Computed values

* Mg₃Ge₆P₈ in P4₃32: DFT (r2SCAN) bulk over shear modulus 1.62, longitudinal sound speed 5.33 km/s, transverse sound speed 3.11 km/s, mean sound speed 3.44 km/s, Debye temperature 365 K, minimum lattice thermal conductivity 0.81 W/(m K)
* Ba₆SnNb₄O₁₈ in R3̄m: DFT (r2SCAN) bulk over shear modulus 1.92, longitudinal sound speed 5.80 km/s, transverse sound speed 3.22 km/s, mean sound speed 3.59 km/s, Debye temperature 439 K, minimum lattice thermal conductivity 1.2 W/(m K)
* Ca₂AgSn₈ in P4/mmm: DFT (r2SCAN) (remark: metallic, and in good metals electrons carry most of the heat) bulk over shear modulus 4.81, longitudinal sound speed 3.15 km/s, transverse sound speed 1.27 km/s, mean sound speed 1.44 km/s, Debye temperature 144 K, minimum lattice thermal conductivity 0.36 W/(m K)
* BaCu₃ in Pmmn: DFT (r2SCAN) (remark: metallic, and in good metals electrons carry most of the heat) bulk over shear modulus 3.27, longitudinal sound speed 3.33 km/s, transverse sound speed 1.55 km/s, mean sound speed 1.75 km/s, Debye temperature 188 K, minimum lattice thermal conductivity 0.47 W/(m K)
* TbRh₄B₄ in P4₂/nmc: DFT (r2SCAN) (remark: metallic, and in good metals electrons carry most of the heat) bulk over shear modulus 2.37, longitudinal sound speed 6.26 km/s, transverse sound speed 3.25 km/s, mean sound speed 3.64 km/s, Debye temperature 478 K, minimum lattice thermal conductivity 1.4 W/(m K)
* SrAu₄ in C2/m: DFT (r2SCAN) (remark: metallic, and in good metals electrons carry most of the heat) bulk over shear modulus 4.50, longitudinal sound speed 2.81 km/s, transverse sound speed 1.16 km/s, mean sound speed 1.32 km/s, Debye temperature 139 K, minimum lattice thermal conductivity 0.36 W/(m K)
* C₉H₁₀AgNO₃ in P2₁: r2SCAN+rVV10 bulk over shear modulus 2.89, longitudinal sound speed 3.70 km/s, transverse sound speed 1.80 km/s, mean sound speed 2.02 km/s, Debye temperature 285 K, minimum lattice thermal conductivity 0.91 W/(m K)
* Y₂O₂Te in Fddd: DFT (r2SCAN) bulk over shear modulus 2.48, longitudinal sound speed 5.33 km/s, transverse sound speed 2.73 km/s, mean sound speed 3.06 km/s, Debye temperature 342 K, minimum lattice thermal conductivity 0.85 W/(m K)
* PbTi₂O₆ in C2/m: DFT (r2SCAN) bulk over shear modulus 2.44, longitudinal sound speed 6.36 km/s, transverse sound speed 3.27 km/s, mean sound speed 3.67 km/s, Debye temperature 476 K, minimum lattice thermal conductivity 1.4 W/(m K)
* Ti₅Rh₄In in P4/mmm: DFT (r2SCAN) (remark: metallic, and in good metals electrons carry most of the heat) bulk over shear modulus 2.54, longitudinal sound speed 5.48 km/s, transverse sound speed 2.78 km/s, mean sound speed 3.12 km/s, Debye temperature 371 K, minimum lattice thermal conductivity 0.98 W/(m K)
* Y₄PtSe₃ in I4/mmm: DFT (r2SCAN) (remark: metallic, and in good metals electrons carry most of the heat) bulk over shear modulus 1.98, longitudinal sound speed 4.31 km/s, transverse sound speed 2.37 km/s, mean sound speed 2.64 km/s, Debye temperature 271 K, minimum lattice thermal conductivity 0.60 W/(m K)
* Mg₂HfPd₃ in P4/mmm: DFT (r2SCAN) (remark: metallic, and in good metals electrons carry most of the heat) bulk over shear modulus 2.93, longitudinal sound speed 4.20 km/s, transverse sound speed 2.03 km/s, mean sound speed 2.28 km/s, Debye temperature 265 K, minimum lattice thermal conductivity 0.70 W/(m K)
* V₄FeNi₅ in P4/mmm: DFT (r2SCAN) (remark: metallic, and in good metals electrons carry most of the heat) bulk over shear modulus 2.36, longitudinal sound speed 6.52 km/s, transverse sound speed 3.39 km/s, mean sound speed 3.79 km/s, Debye temperature 500 K, minimum lattice thermal conductivity 1.5 W/(m K)
* Sc₃MgC in Pm3̄m: DFT (r2SCAN) (remark: metallic, and in good metals electrons carry most of the heat) bulk over shear modulus 1.34, longitudinal sound speed 7.77 km/s, transverse sound speed 4.75 km/s, mean sound speed 5.25 km/s, Debye temperature 580 K, minimum lattice thermal conductivity 1.3 W/(m K)
* Ca₂AgZn₄Ge₃ in P4̄m2: DFT (r2SCAN) (remark: metallic, and in good metals electrons carry most of the heat) bulk over shear modulus 1.94, longitudinal sound speed 4.52 km/s, transverse sound speed 2.50 km/s, mean sound speed 2.79 km/s, Debye temperature 311 K, minimum lattice thermal conductivity 0.74 W/(m K)
* C₂₀H₈CoN₆S₈ in P1̄: r2SCAN+rVV10 bulk over shear modulus 2.29, longitudinal sound speed 3.30 km/s, transverse sound speed 1.74 km/s, mean sound speed 1.94 km/s, Debye temperature 243 K, minimum lattice thermal conductivity 0.67 W/(m K)
* In₂SnSbTe₄ in P2/m: r2SCAN+rVV10 (remark: metallic, and in good metals electrons carry most of the heat) bulk over shear modulus 2.07, longitudinal sound speed 3.36 km/s, transverse sound speed 1.82 km/s, mean sound speed 2.03 km/s, Debye temperature 193 K, minimum lattice thermal conductivity 0.40 W/(m K)
* Ni₂IrZn₃ in P3̄m1: DFT (r2SCAN) (remark: metallic, and in good metals electrons carry most of the heat) bulk over shear modulus 2.66, longitudinal sound speed 4.99 km/s, transverse sound speed 2.50 km/s, mean sound speed 2.80 km/s, Debye temperature 361 K, minimum lattice thermal conductivity 1.0 W/(m K)
* Ca2Mg3Zn in P63/mmc: DFT (r2SCAN) (remark: metallic, and in good metals electrons carry most of the heat) bulk over shear modulus 1.54, longitudinal sound speed 5.25 km/s, transverse sound speed 3.10 km/s, mean sound speed 3.43 km/s, Debye temperature 346 K, minimum lattice thermal conductivity 0.73 W/(m K)
* SrNiZnGa in R3m: DFT (r2SCAN) (remark: metallic, and in good metals electrons carry most of the heat) bulk over shear modulus 2.20, longitudinal sound speed 4.22 km/s, transverse sound speed 2.24 km/s, mean sound speed 2.51 km/s, Debye temperature 271 K, minimum lattice thermal conductivity 0.64 W/(m K)
* Y₈PtGa₂ in C2/m: DFT (r2SCAN) (remark: metallic, and in good metals electrons carry most of the heat) bulk over shear modulus 2.20, longitudinal sound speed 3.97 km/s, transverse sound speed 2.11 km/s, mean sound speed 2.36 km/s, Debye temperature 234 K, minimum lattice thermal conductivity 0.50 W/(m K)
* BaAg₂SnSeS₃ in P1: r2SCAN+rVV10 bulk over shear modulus 2.43, longitudinal sound speed 3.46 km/s, transverse sound speed 1.78 km/s, mean sound speed 2.00 km/s, Debye temperature 202 K, minimum lattice thermal conductivity 0.45 W/(m K)
* LiAgC₂ in P6̄m2: DFT (r2SCAN) bulk over shear modulus 2.27, longitudinal sound speed 4.45 km/s, transverse sound speed 2.35 km/s, mean sound speed 2.62 km/s, Debye temperature 307 K, minimum lattice thermal conductivity 0.79 W/(m K)
* LiInP2O7 in P21: DFT (r2SCAN) bulk over shear modulus 1.54, longitudinal sound speed 5.66 km/s, transverse sound speed 3.34 km/s, mean sound speed 3.70 km/s, Debye temperature 473 K, minimum lattice thermal conductivity 1.3 W/(m K)
* Cs₂CaCe₂Se₆ in C2/m: r2SCAN+rVV10 bulk over shear modulus 1.94, longitudinal sound speed 3.27 km/s, transverse sound speed 1.81 km/s, mean sound speed 2.01 km/s, Debye temperature 182 K, minimum lattice thermal conductivity 0.35 W/(m K)
* K2UZrO6 in Fm-3m: DFT (r2SCAN) bulk over shear modulus 1.84, longitudinal sound speed 6.80 km/s, transverse sound speed 3.82 km/s, mean sound speed 4.25 km/s, Debye temperature 516 K, minimum lattice thermal conductivity 1.3 W/(m K)
* MnO(OH) in Pnma: r2SCAN+U bulk over shear modulus 1.66, longitudinal sound speed 6.49 km/s, transverse sound speed 3.75 km/s, mean sound speed 4.16 km/s, Debye temperature 599 K, minimum lattice thermal conductivity 1.8 W/(m K)
* Ba₃IrC₄ in C2/m: DFT (r2SCAN) (remark: metallic, and in good metals electrons carry most of the heat) bulk over shear modulus 2.81, longitudinal sound speed 3.38 km/s, transverse sound speed 1.66 km/s, mean sound speed 1.86 km/s, Debye temperature 198 K, minimum lattice thermal conductivity 0.47 W/(m K)
* CaLa₂Cu₂O₆ in I4/mmm: DFT (r2SCAN) bulk over shear modulus 1.98, longitudinal sound speed 6.22 km/s, transverse sound speed 3.42 km/s, mean sound speed 3.81 km/s, Debye temperature 486 K, minimum lattice thermal conductivity 1.3 W/(m K)
* Fe₂Ru₄GaAl in P4/mmm: DFT (r2SCAN) (remark: metallic, and in good metals electrons carry most of the heat) bulk over shear modulus 1.87, longitudinal sound speed 6.43 km/s, transverse sound speed 3.59 km/s, mean sound speed 4.00 km/s, Debye temperature 505 K, minimum lattice thermal conductivity 1.4 W/(m K)
* CrAsO₄ in Pnma: r2SCAN+U bulk over shear modulus 1.63, longitudinal sound speed 6.49 km/s, transverse sound speed 3.77 km/s, mean sound speed 4.18 km/s, Debye temperature 556 K, minimum lattice thermal conductivity 1.6 W/(m K)
* CaMg₂Rh₂ in P4/mbm: DFT (r2SCAN) (remark: metallic, and in good metals electrons carry most of the heat) bulk over shear modulus 2.15, longitudinal sound speed 5.03 km/s, transverse sound speed 2.69 km/s, mean sound speed 3.01 km/s, Debye temperature 343 K, minimum lattice thermal conductivity 0.85 W/(m K)